ScGaCr2O6 [R3] (at 600 K) was studied in r2SCAN+U, where its cubic anharmonic force as a percentage of the harmonic force at classical thermal displacements equals 19, its percent of heat-carrying phonon scattering due to four-phonon processes equals 6 and its percentage contribution of tunneling to thermal conductivity equals 8.